Computed values

With r²SCAN, we obtain for Heusler ScCu₂Ga a plasma energy in r2SCAN of 5.10 eV, a resistivity at 300 K of a square wire 8 nm wide in r2SCAN of 28.5 μΩ cm, a phonon-limited resistivity at 77 K by Ziman's formula in r2SCAN of 3.24 μΩ cm, a Drude lifetime of the electrons at 300 K in r2SCAN of 10.7 fs, a rise of the phonon-limited resistivity with temperature at 300 K in r2SCAN of 0.355 % per K and a ratio of the highest to the lowest resistivity by direction in r2SCAN of 1.00.